formula & space group & functional & unit cell volume [Å³] & number of formula units Z & volume per atom [Å³] \\
\hline
NbSi & Cmmm, #65 & optB88-vdW & 64.72 & 2 & 16.18 \\